First-principles data

Within DD-RSH-CAM, CdSmCsSe3 (Cmcm) (geometry optimized at the r²SCAN+rVV10 level) (remark: 4f levels left out) is found to have a computed band gap Eg of 3.63 eV. In the lab, CdSmCsSe3 (Cmcm) shows a band gap of 2.47 eV (single crystal, (010) face). Within DFT (r2SCAN), RhPd2Zn5 (I4/mmm) is found to have a real part of the relative permittivity at 633 nm of -8.9 and an optical dielectric constant (imaginary part, 633 nm) of 14. Within r2SCAN+rVV10, Ag2SbS3 (Imm2) is found to have an Ag 4d partial density of states at the Fermi level per eV per Ag atom of 0.15, a Sb 5s partial density of states at the Fermi level per eV per Sb atom of 0.084, a Sb 5p partial density of states at the Fermi level per eV per Sb atom of 0.14 and a S 3p partial density of states at the Fermi level per eV per S atom of 0.28. Within hybrid DFT (HSE06), MgZnS2 (P-4m2) is found to have a computed smallest direct band-gap energy Eg,dir of 3.85 eV.